According to r²SCAN, a Ta_Hf-V_Hf pair in ordered Hf0.5Zr0.5O2 (space group Pc) (ordered alloy) has a metastable transition level above valence band (-1/-2) of 1.03 eV and a metastable transition level above valence band (-2/-3) of 0.85 eV.

According to r²SCAN, a C_O-Si_Hf pair in monoclinic hafnium oxide (remark: C_O–Si_Hf(+6) has rearranged away from the named sites; C_O–Si_Hf(+6) may not be converged) has a metastable transition level above valence band (+6/+5) of 1.86 eV.